Simulation summary

SnBaS2 in P2_1/c was studied in r2SCAN+rVV10, where its total magnetic moment equals 0.00 μB per formula unit.
Within r2SCAN, Pt2CoFe in I4/mmm is found to have a total magnetic moment of 5.99 μB per formula unit.